r²SCAN+D4 predicts that Ag2HgGeSe4 (Pmn21, no. 31) has a net moment of 0.0 μB per atom.

r2SCAN predicts that Pd2HfTl (Fm-3m, no. 225) has a net moment of 0.0 μB per atom.

r²SCAN+U gives MnCl3 (Cc, no. 9) a net moment of 1.0 μB per atom.

HSE06 gives NaCaAs (P-62m, no. 189) a net moment of 0.0 μB per atom.

r2SCAN predicts that NaCu3S2 (P21/m, no. 11) has a net moment of 0.0 μB per atom.

r²SCAN+rVV10 predicts that K2BaAs4S10 (P1) has a net moment of 0.0 μB per atom.

r²SCAN+rVV10 gives LiBa2Sb3 (I4mm, no. 107) a net moment of 0.0 μB per atom.

HSEsol gives Al2SbAs (P-4m2, no. 115) a net moment of 0.0 μB per atom.

r²SCAN+rVV10 gives CsAu2Zn (R-3m, no. 166) a net moment of 0.0 μB per atom.

PBE gives Cs2AgI3 (Cmc21, no. 36) a net moment of 0.0 μB per atom.

r2SCAN gives HfMnFeIn (F-43m, no. 216) (remark: the magnetic order is undecided) a net moment of 1.1 μB per atom.

HSE06 gives KPd2S3 (R-3m) a net moment of 0.0 μB per atom.